Simulation summary

PBEsol+DMFT at 600 K, paramagnetic gives MnSiO3 (space group C2/c) a largest instantaneous local magnetic moment along one axis from DMFT of 4.88 μ_B, a maximum persistent local magnetic moment along one axis in the paramagnetic state (DMFT) of 4.9 μ_B and a paramagnetic DFT+DMFT gap of 4.5 eV.
PBEsol+DMFT at 600 K, paramagnetic predicts that spinel Co2SiO4 has a largest instantaneous local magnetic moment along one axis from DMFT of 2.90 μ_B, a maximum persistent local magnetic moment along one axis in the paramagnetic state (DMFT) of 2.9 μ_B and a paramagnetic DFT+DMFT gap of 4.2 eV.